Computed values

MnNi4Ga3 (space group R-3m)
functional: r²SCAN
optical absorption per unit volume of a small spherical particle in water between 400 and 700 nm: 20 μm²/μm³
optical absorption per unit volume of a small spherical particle in water between 700 and 1350 nm: 8.0 μm²/μm³

I6LiNa2Pu (space group R3)
functional: r2SCAN+rVV10
cell volume per atom: 36.8 Å3/atom

GaNbO4 (space group I4_1md)
functional: r²SCAN
slope of Eg versus pressure: 4.6 meV/GPa
theoretical band-gap deformation potential dE_g/d ln V: -1.02 eV
theoretical direct band gap deformation potential ∂Eg,dir/∂ln V: -1.02 eV
bulk modulus (K): 220 GPa

HfRhSn (space group Pnma)
functional: vdW-DF2
remark: doubtful: it includes the strain energy of another functional's geometry
formation energy: -0.34 eV atom⁻¹

GaNi2Y (space group P6_3/mmc)
functional: PBEsol
electronic density of states near the Fermi level (within about 0.2 eV): 0.562 states/eV per atom

GaKSe2 (space group I-42d)
functional: MS2
theoretical VBM–CBM gap: 2.32 eV

NV (space group I4_1md)
functional: r2SCAN with spin–orbit coupling
remark: The undoped crystal's own electrons and holes change the coefficient by 10 μV/K or more up to 10¹⁹ per cm³ at 300 K, up to 10²⁰ at 600 K and up to 10²⁰ at 900 K, and the second set's often at heavier doping and lower temperature too. Those values hang on the gap, and on giving electrons and holes the same relaxation time. r2SCAN usually makes a gap too narrow. HSE06 gives these bands a gap of 0.34 eV
intrinsic thermopower at room temperature with a scattering rate proportional to the density of states: 148 uV/K
intrinsic thermopower at 600 K with a scattering rate proportional to the density of states: 106 uV/K
intrinsic thermopower at 900 K with a scattering rate proportional to the density of states: 86 uV/K

Br3ClHgRb2 (space group Immm)
functional: r2SCAN+rVV10
minimum mercury–chlorine bond distance d_min: 2.67 Å
minimum mercury–bromine bond distance d_min: 2.74 Å
minimum rubidium–bromine bond distance d_min: 3.38 Å

Yb(H2PO2)3 (space group C2/m), (100) surface, ending in H over 2 H, H and P, from the bulk band edges
functional: HSE06
surface electron affinity χ: 2.35 eV

BiInNi2O6 (space group R3)
functional: r²SCAN
net magnetization: 0.00 μB per atom

O5PdS2 (space group C2/c), (010) in-plane biaxial strain of +2.4%, no out-of-plane cell relaxation
functional: rev-vdW-DF2
theoretical VBM–CBM gap: 0.71 eV

Cr5O16P4 (space group P-1)
functional: r2SCAN+U
slope of Eg versus pressure: -12.6 meV/GPa
theoretical band-gap deformation potential dE_g/d ln V: 1.06 eV
logarithmic volume derivative of the magnetic moment: 0.09
bulk modulus (K): 83.9 GPa